First-principles data

Experimentally, Pd2MnIn (phase not stated) has an ordered moment of 4.3 μB (for Mn, ordered, neutron diffraction). Pd2MnIn (Pmmm) was studied in DFT (r2SCAN), where its largest on-site spin moment (sphere-integrated) equals 4.19 μB.